First-principles data

r2SCAN+rVV10 gives C21H14F2OS (P2_1) a mean atoms-in-molecules (AIM) charge on C of 0.07 e, a mean atoms-in-molecules (AIM) charge on H of 0.07 e, a mean atoms-in-molecules (AIM) charge on O of -1.15 e, a mean atoms-in-molecules (AIM) charge on S of 0.11 e and a mean atoms-in-molecules (AIM) charge on F of -0.70 e. DFT (r2SCAN) predicts that Ni5Ga2Sb (I4/mmm) has an enthalpy of formation of -0.23 eV/atom. DFT (r2SCAN) gives ZrNiSi2 (Immm) an average Bader volume of Zr of 13.8 Å^3, an average Bader volume of Ni of 14.1 Å^3 and an average Bader volume of Si of 15.4 Å^3. DFT (PBEsol) predicts that Ba6Sr2Pd (Fm-3m) has an enthalpy of formation of -0.14 eV/atom.